Computed values

Compound; Symmetry; Case; Theory; Remark; Result; experiment
Mg3Se2S; P-3m1; -; diffusion Monte Carlo on cohesion (with LDA's fixed nodes); -; cohesive energy by diffusion Monte Carlo 3.71 eV per atom; -
vertical PbBi2Te4/GaS heterostructure of monolayers; -; -; r2SCAN+rVV10 with HSE06 band edges; -; electron barrier from the lower sheet into the upper -1.44 eV; -
C5H4BrClCuN; P21/c; -; r2SCAN+rVV10 shifted to the HSE06 gap; -; "onset of direct absorption at 1 per μm 3.04 eV; computed onset above band gap 0.29 eV; onset of direct absorption at 10 per μm 3.41 eV; direct absorption at 589 nm 0.00 per μm; efficiency of an ideal solar cell 0.5 μm thick by direct absorption 3.6 %"; -
Ca10(PO4)6Te; P-3; -; r²SCAN; -; volume 13.3 Å³ per atom; -
RuIrZnSn; F-43m; -; r²SCAN; metallic, and in good metals electrons carry most of the heat; "bulk over shear modulus 2.20; longitudinal sound speed 5.13 km/s; transverse sound speed 2.73 km/s; mean sound speed 3.05 km/s; Debye temperature 368 K; minimum lattice thermal conductivity 0.97 W/(m K)"; -
Ce3AuS6; Cmc21; -; r²SCAN; -; "energy above hull 70 meV/atom; cohesive energy 5.11 eV/atom; density 5.63 g/cm³; formation energy with spin-orbit coupling -1.808 eV/atom"; -
Heusler MnCo2Sn; -; +1% uniaxial strain along [110]; PBEsol+DMFT; -; "largest lasting moment of a d shell in the paramagnet 3.511 μB; largest instantaneous moment of a d shell 3.668 μB"; -
BaAgAu2; R-3m; -; r²SCAN; -; "field gradient Vzz (Ba) -6.34 ×10²¹ V/m²; field gradient's asymmetry (Ba) 0.00; quadrupole coupling size (Ba) 36.2 MHz; highest NQR line (Ba) 18.1 MHz; field gradient Vzz (Ag) 10.4 ×10²¹ V/m²; field gradient's asymmetry (Ag) 0.00"; -
YNiAl; P-62m; (11-21) surface, ending in Al over Ni; r²SCAN; -; work function 4.01 eV; -
C26H18Br2Cl2CuN4O6S2; P-1; -; r2SCAN+rVV10; -; "mean Bader basin volume (N) 12.1 Å³; mean Bader basin volume (H) 5.7 Å³; mean Bader basin volume (Cu) 11.0 Å³; mean Bader basin volume (C) 10.2 Å³; mean Bader basin volume (O) 17.2 Å³; mean Bader basin volume (S) 6.1 Å³"; -
Rb4Hf4Ge3O16; R3m; -; r2SCANh, of the electrons alone, at long wavelengths; -; "birefringence 0.020; refractive index 1.575"; -
Sn(PF6)F; P1; -; HSE; -; "electronic permittivity 2.44; refractive index 1.56; birefringence 0.015; reflectance below the gap 0.048; electronic polarisability 8.60 Å³ per formula unit"; -
K3La2InS6; C2/m; -; r2SCAN+rVV10; -; "energy above hull 48 meV/atom; cohesive energy 4.50 eV/atom; density 3.59 g/cm³"; -
Ag2Cr2SiS6; C2/m; -; r²SCAN; -; formation energy -0.71 eV per atom; -
Al(111) [Fm-3m]/ZnGeO3(0001) [R-3] Schottky contact, lattice match 2; -; -; r2SCAN+rVV10 with HSE06 band edges; this method failed a lab check: a barrier's change between two metals on one substrate; "electron barrier 0.712 eV; hole barrier 3.75 eV"; -
Ca7NbSi2N9 (101); P21/m; terminated by N over Ca; r²SCAN; -; surface energy 1.04 J/m²; -
α-arsenic selenide; -; P_Se defect, site 4e at 0.13 0.62 0.6; r2SCAN+rVV10 with HSE06 band edges; further charges may be stable; "transition level above valence band (+1/-1) 0.84 eV; transition level below conduction band (+1/-1) 1.16 eV"; -
Zr2Co2Zn; C2/m; -; r²SCAN; -; volume 15.6 Å³ per atom; -
Co2Al2Ge; P-3m1; -; r²SCAN; metallic, and in good metals electrons carry most of the heat; "electronic thermal conductivity by Wiedemann Franz at 300 K 64 W/(m K); bulk over shear modulus 1.68; longitudinal sound speed 6.94 km/s; transverse sound speed 4.00 km/s; mean sound speed 4.44 km/s; Debye temperature 559 K; minimum lattice thermal conductivity 1.5 W/(m K)"; -
Y4Ga3Sn; Imm2; 119Sn Mössbauer parameters; r²SCAN; -; "isomer shift against CaSnO3 or SnO2 (Sn) 1.77 mm/s; quadrupole splitting (Sn) 0.88 mm/s; field gradient's asymmetry (Sn) 0.24"; -
Ta2FePdSn2; I-42d; -; r²SCAN; -; "electron Frohlich coupling 0.336; electron polaron binding 11 meV; electron polaron mass 0.99 m_e; mean longitudinal polar phonon 33 meV"; -
Ruddlesden-Popper strontium orthotitanate; -; -; GGA-PBEsol; -; "lattice constant a 3.876 Å; lattice constant c 12.52 Å; density 5.069 g/cm³; mean distance to the nearest neighbour 2.100 Å; shortest distance between two atoms 1.938 Å"; a = 3.88, c = 12.6 Å (K2NiF4 type, X-ray diffraction), density = 4.7 g/cm³
CaCo2Ga2B; P4/mmm; -; r²SCAN; -; "largest spin moment within a sphere 0.65 μB; best other order less best altermagnet -73 meV per magnetic atom"; -
Fe3Sn; -; (10-10)-oriented film, about 9 Å thick; HSE03; -; net magnetic moment 2.07 μB per atom; -
Pr4O4(AsO4)Br; P42/m; -; r²SCAN; -; mean electron effective mass 0.48 electron masses; -
K4Co3F12; C2/m; -; r2SCAN+U; -; "Curie temperature 98 K; mean field temperature 236 K; Curie Weiss temperature -221 K; magnon bandwidth 59 meV; spin wave stiffness 30 meV Å²; exchange stiffness 0.23 pJ/m"; -
Mg(NO3)2·2H2O; P21/c; negative charge carriers (e⁻); r2SCAN with spin–orbit coupling; -; "Seebeck coefficient at 600 K (doping 1e+18 per cm³) -767 μV/K; Seebeck coefficient at 600 K (doping 1e+19 per cm³) -569 μV/K; Seebeck coefficient at 600 K (doping 1e+20 per cm³) -371 μV/K; Seebeck coefficient at 600 K (doping 1e+21 per cm³) -177 μV/K"; -
YNiP2; I-4m2; -; PBEsol+DMFT; -; "largest lasting moment of a d shell in the paramagnet 0.026 μB; largest instantaneous moment of a d shell 0.985 μB; mass enhancement of the quasiparticles 1.082"; -
BaNiZn2Ga; P4/mmm; -; r²SCAN; -; "states at the Fermi level per eV per atom of its element (Ba 5d) 1.28; states at the Fermi level per eV per atom of its element (Ni 3d) 0.49; states at the Fermi level per eV per atom of its element (Zn 3d) 0.010; states at the Fermi level per eV per atom of its element (Ga 4s) 0.023; states at the Fermi level per eV per atom of its element (Ga 4p) 0.44"; -
C12H20ClN5; P-1; -; r2SCAN+rVV10; -; mean electron effective mass 26.00 electron masses; -
single-layer antimonene supported on RuO2(110); -; -; r2SCAN+rVV10; the sheet didn't stay whole; "unrelaxed work of separation 1.82 J/m²; spacing 1.58 Å; work function of the contact 5.48 eV; change of vacuum level on adding the sheet -0.929 eV"; -
La2RhBi4; P-4m2; Si_Bi defect (site 2 of 3), 1 in 16; HSE; -; substitution energy 1.49 eV; -